According to r2SCAN+SOC, BaAgAuSe2 (Cmme) (remark: The undoped crystal's own electrons and holes change the coefficient by 10 μV/K or more up to 10¹⁸ per cm³ at 900 K, and the second set's often at heavier doping and lower temperature too. Those values hang on the gap, and on giving electrons and holes the same relaxation time. r2SCAN usually makes a gap too narrow. HSE06 gives these bands a gap of 1.26 eV) has a 600 K conductivity-to-relaxation-time ratio (undoped) of 0.0013 ×10¹⁸ per Ω m s and a 900 K conductivity-to-relaxation-time ratio (undoped) of 0.042 ×10¹⁸ per Ω m s.

At the r2SCAN+SOC level, HfS2 (P21/m) shows a 900 K conductivity-to-relaxation-time ratio (undoped) of 0.00095 ×10¹⁸ per Ω m s.

According to HSE06+SOC, Na2Se2 (P63/mmc) has an intrinsic σ/τ along the a axis at 900 K of 0.0015 ×10¹⁸ per Ω m s and a relaxation-time-normalized electrical conductivity of the undoped crystal parallel to the c axis at 900 K of 0.0029 ×10¹⁸ per Ω m s.

According to HSE06+SOC, GaAlTe₂ (P-6m2) has an intrinsic σ/τ along the a axis at 600 K of 0.00012 ×10¹⁸ per Ω m s, an intrinsic σ/τ along the a axis at 900 K of 0.0073 ×10¹⁸ per Ω m s, a relaxation-time-normalized electrical conductivity of the undoped crystal parallel to the c axis at 600 K of 0.00019 ×10¹⁸ per Ω m s and a relaxation-time-normalized electrical conductivity of the undoped crystal parallel to the c axis at 900 K of 0.011 ×10¹⁸ per Ω m s.

At the r2SCAN+SOC level, diyttrium triselenide (C2/m) shows a 900 K conductivity-to-relaxation-time ratio (undoped) of 0.00089 ×10¹⁸ per Ω m s.

According to r2SCAN+SOC, zirconium diarsenide (Pnma) (remark: The undoped crystal's own electrons and holes change the coefficient by 10 μV/K or more up to 10²⁰ per cm³ at 300 K, up to 10²¹ at 600 K and up to 10²¹ at 900 K, and the second set's often at heavier doping and lower temperature too. Those values, of which some even have their sign reversed, hang on the overlap, and on giving electrons and holes the same relaxation time. r2SCAN can close a real gap. HSE06 gives these bands no gap) has an intrinsic σ/τ along the a axis at 300 K of 86 ×10¹⁸ per Ω m s, an intrinsic σ/τ along the a axis at 600 K of 87 ×10¹⁸ per Ω m s, an intrinsic σ/τ along the a axis at 900 K of 91 ×10¹⁸ per Ω m s, a σ_b/τ (undoped, 300 K) of 78 ×10¹⁸ per Ω m s, a σ_b/τ (undoped, 600 K) of 87 ×10¹⁸ per Ω m s and a σ_b/τ (undoped, 900 K) of 97 ×10¹⁸ per Ω m s.

According to r2SCAN+SOC, CdZnTe₂ (P3m1) has a 600 K conductivity-to-relaxation-time ratio (undoped) of 0.00013 ×10¹⁸ per Ω m s and a 900 K conductivity-to-relaxation-time ratio (undoped) of 0.0066 ×10¹⁸ per Ω m s.

At the r2SCAN+SOC level, titanium diantimonide (I4/mcm) (remark: The undoped crystal's own electrons and holes change the coefficient by 10 μV/K or more up to 10²¹ per cm³ at 300 K, up to 10²¹ at 600 K and up to 10²¹ at 900 K, and the second set's often at heavier doping and lower temperature too. Those values, of which some even have their sign reversed, hang on the overlap, and on giving electrons and holes the same relaxation time. HSE06 gives these bands no gap) shows a 300 K conductivity-to-relaxation-time ratio (undoped) of 48 ×10¹⁸ per Ω m s, a 600 K conductivity-to-relaxation-time ratio (undoped) of 52 ×10¹⁸ per Ω m s and a 900 K conductivity-to-relaxation-time ratio (undoped) of 62 ×10¹⁸ per Ω m s.

According to HSE06+SOC, Cu4HfTe4 (I-42m) has a 900 K conductivity-to-relaxation-time ratio (undoped) of 7.7e-05 ×10¹⁸ per Ω m s.

At the r2SCAN+SOC level, cobalt monoboride (Pnma) (remark: The undoped crystal's own electrons and holes change the coefficient by 10 μV/K or more up to 10²¹ per cm³ at 300 K, up to 10²¹ at 600 K and up to 10²¹ at 900 K, and the second set's often at heavier doping and lower temperature too. Those values, of which some even have their sign reversed, hang on the overlap, and on giving electrons and holes the same relaxation time. r2SCAN can close a real gap. HSE06 gives these bands a gap of 0.11 eV) shows an intrinsic σ/τ along the a axis at 300 K of 9.7 ×10¹⁸ per Ω m s, an intrinsic σ/τ along the a axis at 600 K of 23 ×10¹⁸ per Ω m s, an intrinsic σ/τ along the a axis at 900 K of 40 ×10¹⁸ per Ω m s, a σ_b/τ (undoped, 300 K) of 9.6 ×10¹⁸ per Ω m s, a σ_b/τ (undoped, 600 K) of 21 ×10¹⁸ per Ω m s and a σ_b/τ (undoped, 900 K) of 33 ×10¹⁸ per Ω m s.

According to r2SCAN+SOC, CuZn₃InS₅ (P1) (remark: The undoped crystal's own electrons and holes change the coefficient by 10 μV/K or more up to 10¹⁸ per cm³ at 900 K, and the second set's often at heavier doping and lower temperature too. Those values hang on the gap, and on giving electrons and holes the same relaxation time. r2SCAN usually makes a gap too narrow. HSE06 gives these bands a gap of 2.18 eV) has a 900 K conductivity-to-relaxation-time ratio (undoped) of 0.0027 ×10¹⁸ per Ω m s.

At the HSE06+SOC level, aluminium monoxycarbide (R-3m) shows an intrinsic σ/τ along the a axis at 900 K of 0.00013 ×10¹⁸ per Ω m s and a relaxation-time-normalized electrical conductivity of the undoped crystal parallel to the c axis at 900 K of 0.00015 ×10¹⁸ per Ω m s.

According to r2SCAN+SOC, AgPt2Se3 (P-3m1) (remark: The undoped crystal's own electrons and holes change the coefficient by 10 μV/K or more up to 10¹⁹ per cm³ at 300 K, up to 10²⁰ at 600 K and up to 10²¹ at 900 K, and the second set's often at heavier doping and lower temperature too. Those values, of which some even have their sign reversed, hang on the gap, and on giving electrons and holes the same relaxation time. r2SCAN usually makes a gap too narrow. HSE06 gives these bands a gap of 0.55 eV) has a 300 K conductivity-to-relaxation-time ratio (undoped) of 0.086 ×10¹⁸ per Ω m s, a 600 K conductivity-to-relaxation-time ratio (undoped) of 2.5 ×10¹⁸ per Ω m s and a 900 K conductivity-to-relaxation-time ratio (undoped) of 9.5 ×10¹⁸ per Ω m s.

According to r2SCAN+SOC, ScSeS (P-1) has a 900 K conductivity-to-relaxation-time ratio (undoped) of 0.0069 ×10¹⁸ per Ω m s.

According to r2SCAN+SOC, MgZnTe2 (P3m1) has an intrinsic σ/τ along the a axis at 900 K of 0.00023 ×10¹⁸ per Ω m s and a relaxation-time-normalized electrical conductivity of the undoped crystal parallel to the c axis at 900 K of 0.00012 ×10¹⁸ per Ω m s.

According to r2SCAN+SOC, InSiTe3 (C2/m) (remark: The undoped crystal's own electrons and holes change the coefficient by 10 μV/K or more up to 10¹⁸ per cm³ at 600 K and up to 10¹⁹ at 900 K, and the second set's often at heavier doping and lower temperature too. Those values, of which some even have their sign reversed, hang on the gap, and on giving electrons and holes the same relaxation time. r2SCAN usually makes a gap too narrow. HSE06 gives these bands a gap of 0.91 eV) has a 600 K conductivity-to-relaxation-time ratio (undoped) of 0.012 ×10¹⁸ per Ω m s and a 900 K conductivity-to-relaxation-time ratio (undoped) of 0.19 ×10¹⁸ per Ω m s.

At the r2SCAN+SOC level, ZrSn₂Se₄ (Pbam) (remark: The undoped crystal's own electrons and holes change the coefficient by 10 μV/K or more up to 10¹⁸ per cm³ at 600 K and up to 10¹⁹ at 900 K, and the second set's often at heavier doping and lower temperature too. Those values hang on the gap, and on giving electrons and holes the same relaxation time. r2SCAN usually makes a gap too narrow. HSE06 gives these bands a gap of 0.99 eV) shows an intrinsic σ/τ along the a axis at 600 K of 0.011 ×10¹⁸ per Ω m s, an intrinsic σ/τ along the a axis at 900 K of 0.15 ×10¹⁸ per Ω m s, a σ_b/τ (undoped, 600 K) of 0.0036 ×10¹⁸ per Ω m s, a σ_b/τ (undoped, 900 K) of 0.052 ×10¹⁸ per Ω m s, a relaxation-time-normalized electrical conductivity of the undoped crystal parallel to the c axis at 600 K of 0.024 ×10¹⁸ per Ω m s and a relaxation-time-normalized electrical conductivity of the undoped crystal parallel to the c axis at 900 K of 0.40 ×10¹⁸ per Ω m s.

At the r2SCAN+SOC level, Ag₂MgSiTe₄ (I-42m) (remark: The undoped crystal's own electrons and holes change the coefficient by 10 μV/K or more up to 10¹⁸ per cm³ at 900 K, and the second set's often at heavier doping and lower temperature too. Those values hang on the gap, and on giving electrons and holes the same relaxation time. r2SCAN usually makes a gap too narrow. HSE06 gives these bands a gap of 1.22 eV) shows an intrinsic σ/τ along the a axis at 600 K of 0.00081 ×10¹⁸ per Ω m s, an intrinsic σ/τ along the a axis at 900 K of 0.029 ×10¹⁸ per Ω m s, a relaxation-time-normalized electrical conductivity of the undoped crystal parallel to the c axis at 600 K of 0.00060 ×10¹⁸ per Ω m s and a relaxation-time-normalized electrical conductivity of the undoped crystal parallel to the c axis at 900 K of 0.018 ×10¹⁸ per Ω m s.

According to HSE06+SOC, Sc4OsCl4 (C2/c) has a largest principal value of the undoped σ/τ tensor at 600 K of 8.8e-05 ×10¹⁸ per Ω m s, a largest principal value of the undoped σ/τ tensor at 900 K of 0.0091 ×10¹⁸ per Ω m s, a relaxation-time-normalized conductivity at 900 K (undoped, second-highest principal value) of 0.0012 ×10¹⁸ per Ω m s, a smallest eigenvalue of the σ/τ tensor at zero doping and 600 K of 1.3e-05 ×10¹⁸ per Ω m s and a smallest eigenvalue of the σ/τ tensor at zero doping and 900 K of 0.0011 ×10¹⁸ per Ω m s.

At the HSE06+SOC level, SbSe (Imm2) shows an intrinsic σ/τ along the a axis at 300 K of 1.3 ×10¹⁸ per Ω m s, an intrinsic σ/τ along the a axis at 600 K of 7.3 ×10¹⁸ per Ω m s, an intrinsic σ/τ along the a axis at 900 K of 19 ×10¹⁸ per Ω m s, a σ_b/τ (undoped, 300 K) of 0.29 ×10¹⁸ per Ω m s, a σ_b/τ (undoped, 600 K) of 0.83 ×10¹⁸ per Ω m s and a σ_b/τ (undoped, 900 K) of 1.7 ×10¹⁸ per Ω m s.

At the r2SCAN+SOC level, CdSbP (C2) (remark: The undoped crystal's own electrons and holes change the coefficient by 10 μV/K or more up to 10¹⁸ per cm³ at 600 K and up to 10¹⁹ at 900 K, and the second set's often at heavier doping and lower temperature too. Those values hang on the gap, and on giving electrons and holes the same relaxation time. r2SCAN usually makes a gap too narrow. HSE06 gives these bands a gap of 0.69 eV) shows a largest principal value of the undoped σ/τ tensor at 300 K of 0.00042 ×10¹⁸ per Ω m s, a largest principal value of the undoped σ/τ tensor at 600 K of 0.12 ×10¹⁸ per Ω m s, a largest principal value of the undoped σ/τ tensor at 900 K of 0.98 ×10¹⁸ per Ω m s, a relaxation-time-normalized conductivity at 300 K (undoped, second-highest principal value) of 0.00019 ×10¹⁸ per Ω m s, a relaxation-time-normalized conductivity at 600 K (undoped, second-highest principal value) of 0.059 ×10¹⁸ per Ω m s and a relaxation-time-normalized conductivity at 900 K (undoped, second-highest principal value) of 0.54 ×10¹⁸ per Ω m s.

At the r2SCAN+SOC level, AgPSe (Pnma) (remark: The undoped crystal's own electrons and holes change the coefficient by 10 μV/K or more up to 10²⁰ per cm³ at 300 K, up to 10²⁰ at 600 K and up to 10²¹ at 900 K, and the second set's often at heavier doping and lower temperature too. Those values, of which some even have their sign reversed, hang on the overlap, and on giving electrons and holes the same relaxation time. r2SCAN can close a real gap) shows a relaxation-time-normalized electrical conductivity of the undoped crystal parallel to the c axis at 300 K of 4.7 ×10¹⁸ per Ω m s, a relaxation-time-normalized electrical conductivity of the undoped crystal parallel to the c axis at 600 K of 4.7 ×10¹⁸ per Ω m s and a relaxation-time-normalized electrical conductivity of the undoped crystal parallel to the c axis at 900 K of 4.9 ×10¹⁸ per Ω m s.

According to HSE06+SOC, BaCaMgAsP (Cmc2₁) has a 600 K conductivity-to-relaxation-time ratio (undoped) of 1.4e-05 ×10¹⁸ per Ω m s and a 900 K conductivity-to-relaxation-time ratio (undoped) of 0.0017 ×10¹⁸ per Ω m s.

According to r2SCAN+SOC, cadmium monosulfide (R3m) has a 900 K conductivity-to-relaxation-time ratio (undoped) of 0.00028 ×10¹⁸ per Ω m s.

At the HSE06+SOC level, Zn₂In₂S₅ (R3m) shows a 600 K conductivity-to-relaxation-time ratio (undoped) of 0.0011 ×10¹⁸ per Ω m s and a 900 K conductivity-to-relaxation-time ratio (undoped) of 0.029 ×10¹⁸ per Ω m s.

According to r2SCAN+SOC, AgCuIn₂Te₂Se₂ (C2) (remark: The undoped crystal's own electrons and holes change the coefficient by 10 μV/K or more up to 10¹⁸ per cm³ at 300 K, up to 10¹⁹ at 600 K and up to 10²⁰ at 900 K, and the second set's often at heavier doping and lower temperature too. Those values, of which some even have their sign reversed, hang on the gap, and on giving electrons and holes the same relaxation time. r2SCAN usually makes a gap too narrow. HSE06 gives these bands a gap of 0.65 eV) has a largest principal value of the undoped σ/τ tensor at 300 K of 0.063 ×10¹⁸ per Ω m s, a largest principal value of the undoped σ/τ tensor at 600 K of 0.57 ×10¹⁸ per Ω m s, a largest principal value of the undoped σ/τ tensor at 900 K of 1.5 ×10¹⁸ per Ω m s, a relaxation-time-normalized conductivity at 300 K (undoped, second-highest principal value) of 0.054 ×10¹⁸ per Ω m s, a relaxation-time-normalized conductivity at 600 K (undoped, second-highest principal value) of 0.51 ×10¹⁸ per Ω m s and a relaxation-time-normalized conductivity at 900 K (undoped, second-highest principal value) of 1.4 ×10¹⁸ per Ω m s.

According to r2SCAN+SOC, AgBiSeS (P6₃mc) (remark: The undoped crystal's own electrons and holes change the coefficient by 10 μV/K or more up to 10¹⁹ per cm³ at 600 K and up to 10²⁰ at 900 K, and the second set's often at heavier doping and lower temperature too. Those values, of which some even have their sign reversed, hang on the gap, and on giving electrons and holes the same relaxation time. r2SCAN usually makes a gap too narrow. HSE06 gives these bands a gap of 0.85 eV) has a 600 K conductivity-to-relaxation-time ratio (undoped) of 0.046 ×10¹⁸ per Ω m s and a 900 K conductivity-to-relaxation-time ratio (undoped) of 0.52 ×10¹⁸ per Ω m s.

At the HSE06+SOC level, Bi₃ScO₇ (C222₁) shows an intrinsic σ/τ along the a axis at 300 K of 0.50 ×10¹⁸ per Ω m s, an intrinsic σ/τ along the a axis at 600 K of 4.3 ×10¹⁸ per Ω m s, an intrinsic σ/τ along the a axis at 900 K of 11 ×10¹⁸ per Ω m s, a σ_b/τ (undoped, 300 K) of 0.20 ×10¹⁸ per Ω m s, a σ_b/τ (undoped, 600 K) of 1.5 ×10¹⁸ per Ω m s and a σ_b/τ (undoped, 900 K) of 3.3 ×10¹⁸ per Ω m s.

At the HSE06+SOC level, ZrTi₂Ni₂Pd₂As₄ (Pm) shows a 300 K conductivity-to-relaxation-time ratio (undoped) of 17 ×10¹⁸ per Ω m s, a 600 K conductivity-to-relaxation-time ratio (undoped) of 20 ×10¹⁸ per Ω m s and a 900 K conductivity-to-relaxation-time ratio (undoped) of 24 ×10¹⁸ per Ω m s.

According to HSE06+SOC, SrP₃ (C2/m) has a largest principal value of the undoped σ/τ tensor at 300 K of 0.0040 ×10¹⁸ per Ω m s, a largest principal value of the undoped σ/τ tensor at 600 K of 0.21 ×10¹⁸ per Ω m s, a largest principal value of the undoped σ/τ tensor at 900 K of 1.0 ×10¹⁸ per Ω m s, a relaxation-time-normalized conductivity at 300 K (undoped, second-highest principal value) of 0.0020 ×10¹⁸ per Ω m s, a relaxation-time-normalized conductivity at 600 K (undoped, second-highest principal value) of 0.13 ×10¹⁸ per Ω m s and a relaxation-time-normalized conductivity at 900 K (undoped, second-highest principal value) of 0.64 ×10¹⁸ per Ω m s.

According to HSE06+SOC, Ag₂CdGeTeSe₃ (Cm) has a 600 K conductivity-to-relaxation-time ratio (undoped) of 0.0059 ×10¹⁸ per Ω m s and a 900 K conductivity-to-relaxation-time ratio (undoped) of 0.096 ×10¹⁸ per Ω m s.

According to HSE06+SOC, anti-Ruddlesden-Popper Ca4Sb2O (I4/mmm) has a 900 K conductivity-to-relaxation-time ratio (undoped) of 0.0010 ×10¹⁸ per Ω m s.